{"compound": "tetragonal Sn2Ru2Mg", "space_group": "#127", "method": "r²SCAN", "absorption cross section per unit volume of a small sphere in water from 400 to 700 nm [μm²/μm³]": 17, "absorption cross section per unit volume of a small sphere in water from 700 to 1350 nm [μm²/μm³]": 5.7}
{"compound": "trigonal Ga2Au2SrBa", "space_group": "#164", "method": "r²SCAN", "absorption cross section per unit volume of a small sphere in water from 400 to 700 nm [μm²/μm³]": 42, "absorption cross section per unit volume of a small sphere in water from 700 to 1350 nm [μm²/μm³]": 7.8}
{"compound": "hexagonal PtIrLa", "space_group": "#187", "method": "r²SCAN", "absorption cross section per unit volume of a small sphere in water from 400 to 700 nm [μm²/μm³]": 9.3, "absorption cross section per unit volume of a small sphere in water from 700 to 1350 nm [μm²/μm³]": 2.0}
{"compound": "Heusler SnMnRh2", "method": "r²SCAN", "absorption cross section per unit volume of a small sphere in water from 400 to 700 nm [μm²/μm³]": 16, "absorption cross section per unit volume of a small sphere in water from 700 to 1350 nm [μm²/μm³]": 7.8}
{"compound": "TaVPt6", "space_group": "P4/mmm", "method": "r²SCAN", "absorption cross section per unit volume of a small sphere in water from 400 to 700 nm [μm²/μm³]": 7.1, "absorption cross section per unit volume of a small sphere in water from 700 to 1350 nm [μm²/μm³]": 3.0}
{"compound": "HfZr", "space_group": "Pmma", "method": "r²SCAN", "absorption cross section per unit volume of a small sphere in water from 400 to 700 nm [μm²/μm³]": 11, "absorption cross section per unit volume of a small sphere in water from 700 to 1350 nm [μm²/μm³]": 4.0}
{"compound": "tetragonal InCu2Tm2", "space_group": "#127", "method": "r²SCAN", "absorption cross section per unit volume of a small sphere in water from 400 to 700 nm [μm²/μm³]": 21, "absorption cross section per unit volume of a small sphere in water from 700 to 1350 nm [μm²/μm³]": 5.1}
{"compound": "orthorhombic BiSnZr6", "space_group": "#38", "method": "r²SCAN", "absorption cross section per unit volume of a small sphere in water from 400 to 700 nm [μm²/μm³]": 14, "absorption cross section per unit volume of a small sphere in water from 700 to 1350 nm [μm²/μm³]": 4.8}
{"compound": "SrAg2BiSb", "space_group": "P4/nmm", "method": "r²SCAN+rVV10", "absorption cross section per unit volume of a small sphere in water from 400 to 700 nm [μm²/μm³]": 13, "absorption cross section per unit volume of a small sphere in water from 700 to 1350 nm [μm²/μm³]": 10}
{"compound": "tetragonal Fe3MnZr4", "space_group": "#123", "method": "r²SCAN", "absorption cross section per unit volume of a small sphere in water from 400 to 700 nm [μm²/μm³]": 14, "absorption cross section per unit volume of a small sphere in water from 700 to 1350 nm [μm²/μm³]": 6.6}
{"compound": "tetragonal IrRhO4", "space_group": "#109", "method": "r²SCAN", "absorption cross section per unit volume of a small sphere in water from 400 to 700 nm [μm²/μm³]": 14, "absorption cross section per unit volume of a small sphere in water from 700 to 1350 nm [μm²/μm³]": 16}
{"compound": "tetragonal Al5CuNi2Ti2", "space_group": "#127", "method": "r²SCAN", "absorption cross section per unit volume of a small sphere in water from 400 to 700 nm [μm²/μm³]": 14, "absorption cross section per unit volume of a small sphere in water from 700 to 1350 nm [μm²/μm³]": 3.7}
{"compound": "hexagonal PdNdSb", "space_group": "#194", "method": "r²SCAN", "absorption cross section per unit volume of a small sphere in water from 400 to 700 nm [μm²/μm³]": 15, "absorption cross section per unit volume of a small sphere in water from 700 to 1350 nm [μm²/μm³]": 3.3}
{"compound": "rhombohedral GaZn2AgSc4", "space_group": "#166", "method": "r²SCAN", "absorption cross section per unit volume of a small sphere in water from 400 to 700 nm [μm²/μm³]": 17, "absorption cross section per unit volume of a small sphere in water from 700 to 1350 nm [μm²/μm³]": 7.6}
{"compound": "tetragonal Sn3InPd4Y2", "space_group": "#115", "method": "r²SCAN", "absorption cross section per unit volume of a small sphere in water from 400 to 700 nm [μm²/μm³]": 24, "absorption cross section per unit volume of a small sphere in water from 700 to 1350 nm [μm²/μm³]": 6.7}
{"compound": "PaPuGa6", "space_group": "P-6m2", "method": "r²SCAN", "absorption cross section per unit volume of a small sphere in water from 400 to 700 nm [μm²/μm³]": 12, "absorption cross section per unit volume of a small sphere in water from 700 to 1350 nm [μm²/μm³]": 3.7}
{"compound": "CoTeSe2", "space_group": "P21/m", "method": "r²SCAN+rVV10", "absorption cross section per unit volume of a small sphere in water from 400 to 700 nm [μm²/μm³]": 15, "absorption cross section per unit volume of a small sphere in water from 700 to 1350 nm [μm²/μm³]": 6.0}
{"compound": "SrLaIn", "space_group": "P3m1", "method": "r²SCAN", "absorption cross section per unit volume of a small sphere in water from 400 to 700 nm [μm²/μm³]": 23, "absorption cross section per unit volume of a small sphere in water from 700 to 1350 nm [μm²/μm³]": 5.7}
{"compound": "Ti2MnRh2CuAl2", "space_group": "P-4m2", "method": "r²SCAN", "absorption cross section per unit volume of a small sphere in water from 400 to 700 nm [μm²/μm³]": 10, "absorption cross section per unit volume of a small sphere in water from 700 to 1350 nm [μm²/μm³]": 3.8}
{"compound": "tetragonal Ba2SbAs2", "space_group": "#127", "method": "r²SCAN+rVV10", "absorption cross section per unit volume of a small sphere in water from 400 to 700 nm [μm²/μm³]": 17, "absorption cross section per unit volume of a small sphere in water from 700 to 1350 nm [μm²/μm³]": 5.5}
{"compound": "hexagonal AlYCa", "space_group": "#194", "method": "r²SCAN", "absorption cross section per unit volume of a small sphere in water from 400 to 700 nm [μm²/μm³]": 22, "absorption cross section per unit volume of a small sphere in water from 700 to 1350 nm [μm²/μm³]": 4.8}
{"compound": "orthorhombic SnIn5Y2", "space_group": "#55", "method": "r²SCAN", "absorption cross section per unit volume of a small sphere in water from 400 to 700 nm [μm²/μm³]": 13, "absorption cross section per unit volume of a small sphere in water from 700 to 1350 nm [μm²/μm³]": 3.6}
{"compound": "cubic BiZr7", "space_group": "#225", "method": "r²SCAN", "absorption cross section per unit volume of a small sphere in water from 400 to 700 nm [μm²/μm³]": 14, "absorption cross section per unit volume of a small sphere in water from 700 to 1350 nm [μm²/μm³]": 5.7}
{"compound": "LaNiPdZn", "space_group": "R3m", "method": "r²SCAN", "absorption cross section per unit volume of a small sphere in water from 400 to 700 nm [μm²/μm³]": 19, "absorption cross section per unit volume of a small sphere in water from 700 to 1350 nm [μm²/μm³]": 5.6}